{"formula": "CsGaVO4", "sg": "Imm2", "xc": "PBE+U", "volume of the conventional unit cell [Å³]": 558.0, "number of atoms in the cell": 28}